Calculated properties

formula	symmetry	theory	K [GPa]
cubic GaPtZr6	Pm-3	r2SCAN	117
hexagonal Sr5O14P3	P6_3/m	r2SCAN	82.0